Q: What does r²SCAN+U give for Li$_{2}$V(PO$_{4}$)F$_{2}$ (space group No. 11)?
A: The volume of the unit cell is 249.6 Å³ and the number of formula units Z is 2.

Task: estimate the DFT (r2SCAN) result for kesterite-type Cu$_{2}$MgSnS$_{4}$.
Answer: volume of the unit cell 329.6 Å³, number of atoms in the cell 16 and volume per atom 20.60 Å³

Task: estimate the DFT (PBEsol) result for Li4Ga3AlGe4 (space group P-4m2).
Answer: volume of the unit cell 210.0 Å³, number of formula units Z 1 and volume per atom 17.50 Å³

Q: What does DFT (PBE) give for the titanium nickel silicide Ti$_{5}$Ni$_{3}$Si$_{8}$ (space group No. 6)?
A: The volume of the unit cell is 222.1 Å³ and the number of atoms in the cell is 16.

Q: What does r²SCAN+rVV10 give for Cs$_{2}$CdZn$_{3}$Bi$_{4}$ intermetallic (space group No. 72)?
A: The volume of the unit cell (40 atoms) is 1296 Å³.

Q: What does PET-OMat-S (machine-learned potential) give for the indium gallium nitride In$_{4}$GaN$_{5}$ (space group No. 82)?
A: The volume of the unit cell is 302.6 Å³, the number of atoms in the cell is 20 and the volume per atom is 15.13 Å³.

Q: What does DFT (LDA) give for CaYSeS (space group No. 160)?
A: The volume of the unit cell (hexagonal axes) is 262.1 Å³ and the number of atoms in the cell is 12.

Task: estimate the DFT (r2SCAN) result for Th$_{4}$Rh$_{4}$PbSn intermetallic (space group No. 83).
Answer: volume of the unit cell (Z = 1) 231.1 Å³